Simulation summary

CaAgCl3 (R3c) by HSE → calculated lowest direct bandgap 4.28 eV
KCuZnTe2 (I-4m2) by HSE → calculated lowest direct bandgap 2.04 eV, calculated Eg^SOC 1.73 eV